With DFT-r2SCAN, we obtain for Ca$_{3}$YPt$_{8}$ (R3m) a resistivity times mean free path along worst axis of 10.9 ×10⁻¹⁶ Ω m².
With DFT-r2SCAN, we obtain for MnF$_{2}$(010) surface (Pbcn) a surface energy of 0.6 J/m2.
With DFT-HSE06, we obtain for Rb$_{8}$Fe$_{2}$O$_{7}$ (P2$_{1}$/c) a computed least direct gap of 2.90 eV.
With DFT-HSE06, we obtain for Al on Ga's site next to N on O's site in InGaZnO4 (P2/m) (an ordered alloy) a metastable transition level above valence band (+3/+2) of 0.68 eV, a metastable transition level below conduction band (+3/+2) of 2.31 eV, a metastable transition level above valence band (+2/+1) of 1.27 eV, a metastable transition level below conduction band (+2/+1) of 1.71 eV, a metastable transition level above valence band (+1/0) of 0.93 eV and a metastable transition level below conduction band (+1/0) of 2.05 eV.
Calculations on BaPuBr$_{4}$ (C2/c) with DFT-HSE06 yield a computed least direct gap of 1.33 eV.
Calculations on Rb2CeSc2Se6 (C2/m) with r²SCAN+rVV10 yield an energy above hull of 21 meV/atom, a cohesive energy of 4.65 eV/atom and a density of 4.33 g/cm³.
Calculations on Y2Rh3Ir2B4 (Fmmm) with DFT-r2SCAN yield an electrons per atom (filled shells, B 2p) of 2.5 and a band centre from the Fermi level (filled shells, B 2p) of -4.65 eV.
With Meep, on r²SCAN, we obtain for CaMg$_{3}$Au$_{2}$ (Pmc2$_{1}$) a wire grid's extinction ratio at 365 nm of 17.4 dB and a wire grid's transmittance at 365 nm of 67 %.
Calculations on BaCu$_{3}$Te$_{3}$ (P6$_{3}$/m) with r²SCAN+rVV10 yield a colour CIELAB (L*) of 56, a colour CIELAB (a*) of -4, a colour CIELAB (b*) of -10 and a colour CIELAB (C*) of 11.
With HSE06 with spin–orbit coupling, we obtain for holes in ZnBeSe$_{2}$ (P$\bar{4}$m2) a Seebeck coefficient at 600 K (doping 1e+18 per cm³) of 565 μV/K, a Seebeck coefficient at 600 K (doping 1e+19 per cm³) of 372 μV/K, a Seebeck coefficient at 600 K (doping 1e+20 per cm³) of 204 μV/K and a Seebeck coefficient at 600 K (doping 1e+21 per cm³) of 85 μV/K.
With DFT-r2SCAN, we obtain for CeZn$_{2}$Al$_{2}$ (I4/mmm) an electrons per atom (filled shells, Ce 5d) of 2.6, a band centre from the Fermi level (filled shells, Ce 5d) of -2.04 eV, an electrons per atom (filled shells, Ce 4f) of 1.1, a band centre from the Fermi level (filled shells, Ce 4f) of -0.36 eV, an electrons per atom (filled shells, Zn 3d) of 9.9 and a band centre from the Fermi level (filled shells, Zn 3d) of -7.57 eV.
Calculations on N$_\text{O}$–F$_\text{O}$ in zircon-type HfSiO$_{4}$ with DFT-r2SCAN yield a lowest energy found relative to the nearest pair (charge 0, 3.36 Å apart) of 0.41 eV, a lowest energy found relative to the nearest pair (charge 0, 4.03 Å apart) of 0.25 eV, a lowest energy found relative to the nearest pair (charge 0, 4.14 Å apart) of 0.43 eV, a lowest energy found relative to the nearest pair (charge 0, 4.19 Å apart) of 0.21 eV, a lowest energy found relative to the nearest pair (charge 0, 4.53 Å apart) of 0.43 eV and a lowest energy found relative to the nearest pair (charge 0, 4.9 Å apart) of 0.38 eV.
Calculations on amorphous La80Ti20 oxide with r²SCAN+rVV10 (remark: a learned potential made the glass) yield a harmonic heat capacity (100 K) of 0.182 J/(g K), a harmonic heat capacity (150 K) of 0.258 J/(g K), a harmonic heat capacity (200 K) of 0.309 J/(g K), a harmonic heat capacity (250 K) of 0.344 J/(g K), a harmonic heat capacity (300 K) of 0.367 J/(g K) and a harmonic heat capacity (400 K) of 0.396 J/(g K).
With r²SCAN+rVV10, we obtain for HgZn2Te3 (Cc) a volume of 30 Å³/atom.
Calculations on PbLa$_{2}$F$_{8}$ (C2/m) with DFT-r2SCAN yield an electrons per atom (filled shells, La 4f) of 0.2, a band centre from the valence band top (filled shells, La 4f) of -2.36 eV, an electrons per atom (filled shells, F 2p) of 5.5 and a band centre from the valence band top (filled shells, F 2p) of -2.33 eV.
With the study of a defect (r²SCAN, against HSE06's band edges), we obtain for the point defect H$_\text{i}$ in LiGaZrSn$_{2}$Ta$_{2}$O$_{13}$ (C222$_{1}$) a defect's formation energy in mid-gap, under the growth that favours it of -0.15 eV.
With optB88-vdW, we obtain for ZnP$_{2}$ (P6$_{3}$/mmc) a lowest optical phonon at the zone centre (negative if imaginary) of 49.94 cm⁻¹.
With r²SCAN+rVV10, we obtain for Cs$_{2}$HgCl$_{4}$ (Pnma) a computed band gap of 3.4 eV.
With r²SCAN+rVV10, we obtain for Ba$_{3}$LaS$_{4}$ (P2/c) a formation energy of -2.4 eV/atom.
Calculations on Sc3Ag (Immm) with DFT-r2SCAN yield an electrons per atom (filled shells, Sc 3d) of 1.9, a band centre from the Fermi level (filled shells, Sc 3d) of -0.97 eV, an electrons per atom (filled shells, Ag 4d) of 9.7 and a band centre from the Fermi level (filled shells, Ag 4d) of -5.33 eV.
With DFT-r2SCAN, we obtain for La$_{8}$Sn$_{5}$Sb (I$\bar{4}$) a mean Bader charge (La) of 1.36 e, a mean Bader charge (Sn) of -1.84 e and a mean Bader charge (Sb) of -1.73 e.
Calculations on B3 BeTe with DFT-r2SCAN yield a Frohlich binding (hole) of 14 meV and a Frohlich binding (electron) of 14 meV.
With r²SCAN with HSE06 band edges, we obtain for the point defect C$_\text{O}$ in Li$_{4}$UO$_{5}$ (I4/m) (2b (0 0 0.5), allowed μ$_{i}$ giving the lowest defect E$_{form}$) a formation energy with Fermi level at valence band top (charge +4) of -3.30 eV, a formation energy with Fermi level at valence band top (charge +3) of -1.74 eV, a formation energy with Fermi level at valence band top (charge +1) of 3.35 eV, a formation energy with Fermi level at valence band top (charge 0) of 5.80 eV, a formation energy with Fermi level at valence band top (charge -1) of 8.62 eV and a formation energy with Fermi level at valence band top (charge -2) of 11.69 eV.
With DFT-r2SCAN, we obtain for Mn$_{2}$Pd$_{3}$In (Cmmm) a states at the Fermi level of 0.30 per eV per atom.